Simulation summary

r2SCAN+rVV10 run on C13H9N3O6S2 in P-1 finished: average electron effective mass = 6.40 m_e
r2SCAN+rVV10 run on InSb-IV in Cmcm, (010) surface finished: surface energy γ = 0.44 J m-2
r2SCAN run on SrAlH4I in C2/m finished: size of the Al NMR quadrupolar coupling CQ = 6.89 MHz, max. NQR freq. (Al) = 2.00 MHz, main component Vzz of the EFG tensor at I = -8.00 ×10²¹ V/m², quadrupole asymmetry parameter for iodine = 0.36, size of the I NMR quadrupolar coupling CQ = 133 MHz, max. NQR freq. (I) = 39.0 MHz
r2SCAN run on IrAsS in Pmn2_1, #31 finished: distance to the convex hull = 39 meV per atom, E_coh = 4.98 eV/atom, density = 9.79 g/cc, ΔEf with SOC = -0.657 eV/atom [experimental value: IrAsS (pyrite-type derivative): density = 10.23 g/cm³ (298 K, X-ray density)]
r2SCAN run on NbSn5 in Pmma, #51 finished: volume-normalized absorption cross section of a small nanosphere in water (400–700 nm) = 8.5 μm²/μm³, volume-normalized absorption cross section of a small nanosphere in water (700–1350 nm) = 2.5 μm²/μm³
rVV10 run on lutetium oxybromide (LuOBr), sheet, bilayer, 180° twist, Br on top of O finished: interlayer binding energy of the bilayer = 0.291 J m-2
r2SCAN run on La2CuAu3Si4 in P-4m2, #115 finished: N(EF) = 0.35 per eV per atom
r2SCAN run on ZnGeO3 in C2/c finished: average vibrational frequency of the zinc atoms = 171 1/cm, average vibrational frequency of the germanium atoms = 296 1/cm, average vibrational frequency of the oxygen atoms = 473 1/cm
r2SCAN run on Ca2Ag3Zn5 in P-4m2, #115 finished: main component Vzz of the EFG tensor at Ca = 1.56 ×10²¹ V/m², quadrupole asymmetry parameter for calcium = 0.18, size of the Ca NMR quadrupolar coupling CQ = 1.54 MHz, max. NQR freq. (Ca) = 0.329 MHz
r2SCAN+rVV10 run on La6Ge3TeS2 in C2/m, #12 finished: average Bader charge of La = 1.60 e, average Bader charge of Ge = -1.81 e, average Bader charge of Te = -1.28 e, average Bader charge of S = -1.43 e
r2SCAN run on Ca2TaNbN4 in P2/m, #10 finished: N(EF) = 0.35 per eV per atom
r2SCAN run on Ti10O13 in C2/m, #12 finished: density = 4.98 g/cc, energy relative to competing phases = 43 meV per atom, E_coh = 6.64 eV/atom, density of states at the Fermi energy = 0.35 per eV per atom
HSE06 run on rhombohedral scandium fluoride in R-3c, #167 finished: calculated direct gap Eg^dir = 8.88 eV, calculated Eg (with SOC) = 8.86 eV
r2SCAN run on BeCdZnS3 in Cm, #8 finished: lowest optical phonon frequency at Γ (imaginary shown as negative) = 70.42 1/cm, mean high-frequency relative permittivity = 5.362, long-wavelength index of refraction (isotropic average) = 2.316
HSE06 run on Ba5Sb4 in Cmce, #64, O_Sb, crystallographic site 8d, x/a = 0.2, y/b = 0, z/c = 0 finished: donor level (1+/0) above Ev = 0.40 eV, donor level (1+/0) below Ec = 0.33 eV, acceptor level (0/1-) above Ev = 0.44 eV, acceptor level (0/1-) below Ec = 0.29 eV
HSE06 run on K2CdGeS4 in I-42m, #121 finished: density = 3.226 g/cc, ⟨dNN⟩ = 2.533 Å, lattice parameter a = 7.801 Å, c-axis length = 6.621 Å, average distance from S to its 2 nearest neighbors = 2.410 Å
r2SCAN+rVV10 and r2SCAN run on WMo2Se2S4 in P3m1, #156 finished: position of the strongest infrared absorption band = 294 1/cm, IR intensity of the most intense mode = 97.7 km/mol, combined IR intensity of all vibrational modes = 148 km/mol, maximum polar-mode LO frequency ωLO = 466 1/cm
r2SCAN + spin-orbit coupling run on La4O4Se3 in Amm2, #38, holes finished: maximum power factor per unit relaxation time (PF/τ) at 300 K = 55 ×10¹⁰ W/(m K² s), maximum power factor per unit relaxation time (PF/τ) at 600 K = 79 ×10¹⁰ W/(m K² s), maximum power factor per unit relaxation time (PF/τ) at 900 K = 90 ×10¹⁰ W/(m K² s)
HSE06 run on wurtzite GaN in P63mc, C on Ga's site next to Li on Ga's site finished: complex binding energy (Fermi energy at mid-gap, positive = bound) = 1.49 eV, complex binding energy (Fermi energy at the conduction band edge, positive = bound) = 1.49 eV, complex binding energy (neutral pair from neutral constituents, positive = bound) = 4.31 eV
r2SCAN+U+rVV10 run on CsMoBr6 in C2/c finished: mean Cs Bader volume = 36.0 Å³, mean Mo Bader volume = 13.0 Å³, mean Br Bader volume = 34.0 Å³
LDA run on PdSnSb2 in Cmmm, #65 finished: E_f = -0.14 eV/atom
r2SCAN+rVV10 with HSE06 band edges run on GeAsSe(001)/tetragonal HfO2(100) interface, fit 2 finished: VBO (GeAsSe − HfO2) = 0.879 eV, CBO (GeAsSe − HfO2) = -3.15 eV
r2SCAN run on Pt4SnGe in C2/c, #15 finished: mean Pt Bader volume = 19.7 Å³, mean Sn Bader volume = 15.9 Å³, mean Ge Bader volume = 10.5 Å³
r2SCAN+U run on Ag2Mn3V3O12 in C2/c finished: average Bader charge of Ag = 0.74 e, average Bader charge of Mn = 1.72 e, average Bader charge of V = 2.27 e, average Bader charge of O = -1.12 e
r2SCAN+U run on HoCu3Fe4O12 in Im-3 finished: rate of change of the top mode's frequency with pressure = 4.3 cm-1/GPa, mode Grüneisen parameter γ of the highest optical phonon = 1.49, lowest mode Grüneisen parameter γi, excluding modes below 50 cm-1 = 0.2, bulk modulus (K) = 213 GPa
r2SCAN run on MgTeO4 in Cmmm, #65 finished: average electron effective mass = 0.33 m_e
r2SCAN with HSE06 band edges run on calcium metasilicate-walstromite, V_Si, on the 2i (0.27, 0.77, 0.98) site (remark: further charges may be stable) finished: number of unpaired electrons per defect of charge -4 = 0.00
r2SCAN run on DyMn6Sn6 in P6/mmm, #191 finished: E_f = -0.19 eV/atom
r2SCAN run on RuNb4S8 in P6_3/mmc, #194 finished: N(EF) = 0.25 per eV per atom
PET-OMat-S+D3(BJ) (machine-learned potential) run on InGaBP3 in P3m1, #156 finished: lowest optical phonon frequency at Γ (imaginary shown as negative) = 41.89 1/cm, lattice thermal conductivity (κxx + κyy + κzz)/3 at 300 K = 8.960 W/(m·K), κL perpendicular to c at 300 K = 9.639 W/(m·K), κph ∥ c at 300 K = 7.602 W/(m·K), lattice thermal conductivity (κxx + κyy + κzz)/3 at 300 K with one isotope per element = 9.052 W/(m·K)
MS1 run on BaLaNi2As2(11-20) slab in P-3m1, #164, 8.2 Å thick film (remark: doubtful: it includes the strain energy of another functional's geometry) finished: surface energy γ = 1.02 J m-2
r2SCAN+rVV10 run on Rb2CeAg2Te4 in C2/m, #12 finished: E_f = -1.03 eV/atom